* LuAl [Pbcm, orthorhombic]: DFT-r2SCAN ε_2 at 3 eV excluding the intraband (Drude) term 12, ε_2 at 5 eV excluding the intraband (Drude) term 7.7
* Ba2InGaN [P21/m, monoclinic]: r2SCAN+rVV10 ε_2 at 3 eV excluding the intraband (Drude) term 6.9, ε_2 at 5 eV excluding the intraband (Drude) term 6.2
* YScAu [Pnma, orthorhombic]: DFT-r2SCAN ε_2 at 3 eV excluding the intraband (Drude) term 9.3, ε_2 at 5 eV excluding the intraband (Drude) term 5.5
* Zr3Ir4 [R-3, rhombohedral]: DFT-r2SCAN ε_2 at 3 eV excluding the intraband (Drude) term 19, ε_2 at 5 eV excluding the intraband (Drude) term 14